With r²SCAN, we obtain for NbCuSi (P4/nmm) an absorption cross section per unit volume of a small sphere in water from 400 to 700 nm of 11 μm²/μm³ and an absorption cross section per unit volume of a small sphere in water from 700 to 1350 nm of 4.5 μm²/μm³.

Calculations on ordered Cs0.5Li0.5Te (I-42d) with r2SCAN+rVV10 yield an absorption cross section per unit volume of a small sphere in water from 400 to 700 nm of 8.6 μm²/μm³ and an absorption cross section per unit volume of a small sphere in water from 700 to 1350 nm of 26 μm²/μm³.